In the lab, Kr (solid, Fm-3m) shows an electron mass of 0.5 m_e (from Wannier series of methyl iodide impurity, impurity absorption spectra).
Q: What does DFT (r2SCAN) give for Kr (space group Fm-3m)?
A: The electron effective mass m* is 0.52 m_e.

Q: What does r2SCAN+U give for URa2F8 (space group C2/m)?
A: The electron effective mass m* is 49.00 m_e.